First-principles data

rhombohedral Zn$_6$MgS$_6$Se (space group R3m) by r²SCAN => unit cell volume (hexagonal axes) 858.4 Å³, number of atoms in the cell 42, volume per atom 20.44 Å³
In5PAs4 (space group R3m) by PBE => unit cell volume (hexagonal axes) 869.4 Å³, number of atoms in the cell 30
hexagonal NbCu (space group P-6m2) by PBE => unit cell volume (2 atoms) 30.84 Å³
triclinic CuS$_2$Br$_6$ (space group P-1) by r2SCAN+rVV10 => unit cell volume (9 atoms) 244.7 Å³, volume per atom 27.19 Å³
EuHgBr2 (space group R-3m) by r2SCAN+rVV10 => unit cell volume (hexagonal axes, 12 atoms) 447.0 Å³
rhombohedral LiLaAg$_2$ (space group R-3m) by HSE06 => unit cell volume (hexagonal axes) 285.2 Å³, number of formula units Z 3
half-Heusler TiPdSn (space group F-43m) by HSE06 => unit cell volume (12 atoms) 232.3 Å³
TiWSe4 (space group P-6m2) by PBE+D3(BJ) => unit cell volume (Z = 1) 122.4 Å³, volume per atom 20.41 Å³
CaGa2Te4 (space group Cccm) by r²SCAN => unit cell volume (28 atoms) 894.0 Å³
SnSiO4 (space group P2) by BLYP => unit cell volume 322.6 Å³, number of formula units Z 3
hexagonal yttrium(III) fluoride (space group P6$_3$/m) by r²SCAN => unit cell volume (8 atoms) 106.8 Å³
orthorhombic TaTi$_2$Co$_8$Ni (space group Pmm2) by PBE => unit cell volume (12 atoms) 142.2 Å³
monoclinic Ho$_5$SbTe$_5$ (space group C2/m) by r2SCAN+rVV10 => unit cell volume 671.2 Å³, number of formula units Z 2
cubic Pd$_3$In$_3$Ga$_4$ (space group Im-3m) by r2SCAN+rVV10 => unit cell volume (40 atoms) 741.6 Å³
orthorhombic TaAlGe (space group Cmcm) by r²SCAN => unit cell volume (Z = 4) 194.0 Å³
cubic MnRu (space group Pm-3m) by r²SCAN => unit cell volume 26.82 Å³, number of formula units Z 1